Simulation summary

nisbite (NiSb₂); derived from Eliashberg theory (on r2SCAN's linear response, with PBEsol's spin-orbit correction); clean-limit depairing current density: 0.00 MA/cm²